Calculated properties

r²SCAN+rVV10 gives PuIBrF (R3m) a bromine 4p occupation number per atom of 5.3, a DOS-weighted average of E − E_VBM over occupied Br 4p states of -3.21 eV, a fluorine 2p occupation number per atom of 5.5 and a DOS-weighted average of E − E_VBM over occupied F 2p states of -6.48 eV.
r²SCAN gives VBe2C2 (P-3m1) a highest magnetic moment on any atom of 0.52 μ_B, a volume magnetization μ_0M of 0.00 T, an absolute value of the spin polarization at E_F of 0.00 % and a lowest energy among non-FM spin configurations, referenced to FM of -6 meV per magnetic atom.
r²SCAN predicts that a lead-for-indium substitution (Pb_In) (next to 4 As) in In5NAs4 (I-4) (1 out of 20) has an a of 9.301 Å, a c lattice constant of 5.904 Å, an avg. dopant–NN distance (4 neighbors) of 2.742 Å and a change in cell volume per atom of 0.945 %.
r²SCAN gives YVO2(SeO3)2 (Aem2) an electron effective mass of 2.90 m₀.
r²SCAN+U+rVV10 gives Ni2SiO6 (P-31m) a smallest principal effective mass of holes of 0.80 m₀, a highest hole effective mass in any crystal direction of 1.65 m₀, a depth of the highest opposite-spin valence state below the valence band maximum of 0.00 eV and a VB1–VB2 splitting at the VBM of 0.74 eV.
r²SCAN shifted to the HSE06 gap gives PbTiF6 (R-3m) a threshold energy for direct absorption of 1 per micrometer of 6.11 eV, a computed blueshift of the absorption onset from the bandgap of 0.10 eV, a threshold energy for direct absorption of 10 per micrometer of 6.19 eV, an α_direct at λ = 589 nm of 0.00 per μm and an ideal solar cell efficiency for a 0.5 μm thick absorber with direct absorption only of 0.0 %.
r²SCAN with HSE06 band edges gives a thulium-for-magnesium substitution (Tm_Mg) in magnesite (MgCO3) (remark: 4f levels left out) a (+/0) level relative to the valence band maximum of 5.71 eV, a (+/0) level's depth below the conduction band minimum of 1.45 eV, a (0/−) level relative to the valence band maximum of 5.97 eV and a (0/−) level's depth below the conduction band minimum of 1.19 eV.
GGA-PBEsol gives Au3Ag2 (C2/m) (at 2 GPa) a lowest optical-branch frequency at the BZ center (negative for an imaginary mode) of 67.12 cm-1.
GGA-PBEsol gives YPt2Pd (Cmmm) a density of electronic states g(E) within roughly 0.4 eV on either side of the Fermi level of 0.674 states/eV per atom.
r²SCAN+D3(BJ)-ATM gives SrLaAuSTe2 (Cmcm) a computed largest spacing between adjacent energy levels near the Fermi level of 1.072 eV and a computed energy gap between occupied and unoccupied states of 1.072 eV.
r²SCAN predicts that Li8PuO6 (R-3) (evaluated at temperature T = 300 K) has a phonon frequency below which 50% of the heat is carried of 57 cm-1 and a phonon frequency below which 90% of the heat is carried of 162 cm-1.
r²SCAN predicts that ScWN3 (P21/m) has a Fröhlich polaron constant α of conduction electrons of 0.911, a polaron binding energy E_pol (electron) of 68 meV, a polaronic electron mass of 0.62 m₀, a hole–LO-phonon Fröhlich coupling α_h of 1.13, an E_bind of the hole polaron of 84 meV and an effective LO phonon energy ħω_LO of 75 meV.
r²SCAN gives CuU3O10 (P-1) (remark: without LO-TO splitting) an ω_max(Γ) of 833 cm-1.
r²SCAN50 gives CsPH (C2/m) (fixed CsAsH cell) a computed VBM–CBM gap of 3.6 eV.
r²SCAN predicts that Zr6O (P-31m) has an EFG tensor eigenvalue V_zz for Zr of -3.99 ×10²¹ V/m², a (V_xx − V_yy)/V_zz at the Zr site of 0.92, an abs(C_Q) for Zr of 17.0 MHz, a highest Zr NQR frequency of 4.55 MHz, an EFG tensor eigenvalue V_zz for O of -0.28 ×10²¹ V/m² and a (V_xx − V_yy)/V_zz at the O site of 0.00.
HSE predicts that CaFeZrNbO7 (C2/c) has a computed minimum direct band gap of 3.54 eV.
LDA gives a tellurium-for-phosphorus substitution (Te_P) (6-fold site) in SrHfP2 (R3m) (1 out of 14) a density of electronic states g(E) within roughly 0.4 eV on either side of the Fermi level of 0.228 states/eV per atom.
r²SCAN gives CaCTeO5 (Pbca) a VB1–VB2 splitting of 0.00 eV.
HSE06 + SOC gives hole transport in Li4WO5 (P-1) a maximum PF/τ at 300 K of 20 ×10¹⁰ W/(m K² s), a maximum PF/τ at 600 K of 23 ×10¹⁰ W/(m K² s) and a maximum PF/τ at 900 K of 24 ×10¹⁰ W/(m K² s).
r²SCAN+D3(BJ)-ATM+SOC predicts that Ba3Sr3Ir3Al2Ga (Cm) (uniaxially strained by +0.8% along [010]) has a computed VBM–CBM gap of 0.0 eV.
r²SCAN gives Zn3Sn2O7 (Cmc21) an elastic constant C11 of 271 GPa, an elastic constant C12 of 125 GPa, an elastic constant C13 of 137 GPa, an elastic constant C22 of 285 GPa, an elastic constant C23 of 127 GPa and an elastic constant C33 of 330 GPa.
r²SCAN predicts that TlMoO2(PO4) (Fddd) has a Tl-projected mean phonon frequency of 39 cm-1, a Mo-projected mean phonon frequency of 267 cm-1, a P-projected mean phonon frequency of 635 cm-1 and an O-projected mean phonon frequency of 481 cm-1.
r²SCAN+U predicts that La4Ti2TcO12 (R-3) has an E_form of -3.4 eV/atom.
r²SCAN+rVV10 predicts that AlSnSe (R-3m) has an unscreened Drude ħω_p of 1.96 eV, a lowest bare plasma energy over all polarisations of 0.84 eV, a lowest volume plasmon energy E_p of 1.01 eV, a photon-energy span of the clear window above the plasmon of 0.00 eV, an opaque-surface solar absorptance α_sol of 72 % and a daylight transmission at 10 nm thickness of 60 %.
r²SCAN+U shifted to the HSE06 gap predicts that V2O2(AsO4) (P212121) has a static refractive index n(0) of 2.18, a high-frequency dielectric constant of 4.76, an index of refraction at 589 nm of 2.34, an optical anisotropy Δn in the long-wavelength limit of 0.196, a birefringence value (Δn) at λ = 589 nm of 0.285 and a threshold energy for direct absorption of 1 per micrometer of 2.46 eV.
r²SCAN+rVV10 predicts that MgZnSe2 (P3m1) has a K_0 of 58 GPa.
HSE predicts that WMo3S6Se2 (Imm2) (+1.8% shear, axes [001] and [100]) has a computed direct band gap of 1.488 eV.
HSE06 + SOC predicts that hole transport in BaSrHf2O6 (I-42m) has a Seebeck coefficient at 900 K and a carrier concentration of 1e+18 cm⁻³ of 854 μV K⁻¹, a Seebeck coefficient at 900 K and a carrier concentration of 1e+19 cm⁻³ of 656 μV K⁻¹, a Seebeck coefficient at 900 K and a carrier concentration of 1e+20 cm⁻³ of 458 μV K⁻¹ and a Seebeck coefficient at 900 K and a carrier concentration of 1e+21 cm⁻³ of 261 μV K⁻¹.
r²SCAN predicts that Y4GaCSb (Cmcm) has an imaginary part of the dielectric constant due to interband transitions at 0.5 eV of 26, an imaginary part of the dielectric constant due to interband transitions at 0.75 eV of 24, an imaginary part of the dielectric constant due to interband transitions at 1 eV of 21, an imaginary part of the dielectric constant due to interband transitions at 1.25 eV of 20, an imaginary part of the dielectric constant due to interband transitions at 1.5 eV of 20 and an imaginary part of the dielectric constant due to interband transitions at 2 eV of 14.
rev-vdW-DF2 predicts that TaNb3S8 (Imm2) has a density of electronic states g(E) within roughly 0.4 eV on either side of the Fermi level of 0.692 states/eV per atom.
r²SCAN gives Ta3AlC2 (P63/mmc) a nearest-neighbour Ta–C distance of 2.19 Å and a nearest-neighbour Ta–Al distance of 2.85 Å.
r²SCAN gives delta-Ti3Hg (Pm-3m) a d(log moment)/d(log volume) of 0.34 and a bulk modulus B of 115 GPa.